Calculated properties

Ga2MnI2Cl6 (space group C2/m, No. 12) by r2SCAN+U+rVV10 → net spin moment 0.45 μB per atom
RbCo3O6 (space group C2/m), (010) surface, 12.6 Å film by DFT-HSE06 → net spin moment 0.33 μB per atom
In2Ni2O5 (space group P-3m1, No. 164) by r2SCAN+U → net spin moment 0.00 μB per atom
AlMnTa6 (space group Pm-3, No. 200) by DFT-r2SCAN → net spin moment 0.08 μB per atom
Pd5Co2Fe (space group Cmmm, No. 65) by DFT-PBEsol → net spin moment 1.06 μB per atom
Cu9Ta16O48 (space group Fmmm) by r2SCAN+U → net spin moment 0.10 μB per atom
K2Hf3O6(O2) (space group C2/m) by DFT-HSE06 → net spin moment 0.00 μB per atom
CaAgSF (space group R-3m) by r2SCAN+rVV10 → net spin moment 0.00 μB per atom
GaTiZr2 (space group P4/mmm, No. 123) by DFT-r2SCAN → net spin moment 0.00 μB per atom
NiFe2Te2 (space group Ibam, No. 72) by DFT (LDA) → net spin moment 1.10 μB per atom
CoCaF4 (space group I41/a, No. 88), (1 0 1)-oriented surface, t_film = 9.4 Å by DFT-PBEsol → net spin moment 0.50 μB per atom
Mg24Sr5Ge18 (space group Cmmm, No. 65) by DFT-r2SCAN → net spin moment 0.00 μB per atom
GaHf (space group Cmcm, No. 63) by DFT-PBEsol → net spin moment 0.00 μB per atom
Mn4La2Sr2O11 (space group I4/mmm, No. 139) by r2SCAN+U → net spin moment 0.00 μB per atom
RuTl2NaCl6 (space group Fm-3m, No. 225) by r2SCAN+rVV10 → net spin moment 0.10 μB per atom
foordite (Nb2SnO6) by HSEsol → net spin moment 0.00 μB per atom